With r2SCAN, we obtain for Sc3Ag4Al4 (Immm) a PDOS(E_F) of scandium 3d orbitals per eV per atom of Sc of 1.09, a PDOS(E_F) of silver 4d orbitals per eV per atom of Ag of 0.070 and a PDOS(E_F) of aluminum 3p orbitals per eV per atom of Al of 0.31.
With HSE06, we obtain for Sr2AgSbO6 (P2_1/c) a theoretical E_gap of 2.50 eV.